Formula  Symmetry  Functional  Result
AlNa3F6  R-3  r2SCAN+rVV10  unit-cell volume (hexagonal axes, 60 atoms) 736.2 Å³
CaPdF6  R-3  r2SCAN+rVV10  volume of the unit cell (hexagonal axes) 326.4 Å³; number of formula units Z 3; volume per atom 13.60 Å³
NbRuSr2O6  I4/m  DFT-PBE  conventional cell volume (Z = 2) 256.4 Å³; volume per atom 12.82 Å³
Al2In4P3As3  P3m1  PET-OMAD-S (machine-learned potential)  cell volume V (12 atoms) 299.9 Å³
AlGa2Pd2  P-3m1  DFT (LDA)  conventional cell volume (5 atoms) 77.48 Å³
Y6Ni2Rh  Immm  DFT (r2SCAN)  unit cell volume 857.9 Å³; number of atoms in the cell 36
HfPdBa2O6  Fm-3m  DFT (r2SCAN)  conventional cell volume 545.2 Å³; number of atoms in the cell 40
Ga3InSe4  P3m1  SevenNet-l3i5+D3(BJ) (machine-learned potential)  unit-cell volume 206.2 Å³; number of atoms in the cell 8
GaAl3O6  Cm  PET-OMAD-S (machine-learned potential)  unit cell volume 195.2 Å³; number of formula units Z 2
TlBi  F-43m  SevenNet-l3i5 (machine-learned potential)  cell volume V (8 atoms) 354.3 Å³; volume per atom 44.28 Å³
ZnLi2Si  F-43m  DFT-PBEsol  cell volume V (Z = 4) 213.5 Å³; volume per atom 13.34 Å³
cubic In2CdS4  -  DFT-PBE  unit-cell volume (56 atoms) 1337 Å³